Computed values

r2SCAN run on Al1 Co4 Ga1 Ti2 (space group P4/mmm), P4/mmm chemical order, 100% hetero-pairs finished: a-axis lattice constant = 4.104 Å, c = 5.780 Å, density ρ = 7.304 g/cm^3, mean NN distance = 2.507 Å
r2SCAN run on Fe1 O4 Sr1 (space group I4₁/a) finished: maximum local magnetic moment = 1.27 μB, saturation magnetisation μ_0M_s = 0.00 T, E(lowest non-FM order) − E(FM) = -9.7 meV per magnetic atom
SevenNet-0 (machine-learned potential) run on H1 La1 Se2 (space group P2₁/m) finished: lowest zone-center optical phonon frequency (negative if imaginary) = 52.50 cm⁻¹
OFR2 run on RbTe (space group Pbam) finished: atomic volume = 38 Å³ per atom